Simulation summary

DFT (LDA) predicts that Hg2SeTe (P3m1) has a unit cell volume of 123.6 Å³ and a number of formula units Z of 1.